First-principles data

Q: What does r2SCAN+U give for SrNpF6 (Fm-3m)?
A: The magnetisation is 0.18 T.

Task: estimate the DFT (PBEsol) result for Sn_Si (4-fold site) in Ca2CuZn4Si3 (C222) (1 of 9 replaced).
Answer: substitution energy -0.08 eV

Q: What does DFT-LDA give for VAu3 (P4/mmm) (on the lattice of NbAu3)?
A: The calculated band gap is 0.00 eV.

Task: estimate the r2SCAN meta-GGA result for LuGaO3 (P63cm).
Answer: rms displacement at 298 K (Lu, c) 0.065 Å, rms displacement at 298 K (Lu, perpendicular to c) 0.057 Å, rms displacement at 298 K (Ga, c) 0.053 Å, rms displacement at 298 K (Ga, perpendicular to c) 0.064 Å, rms displacement at 298 K (O, c) 0.066 Å and rms displacement at 298 K (O, perpendicular to c) 0.071 Å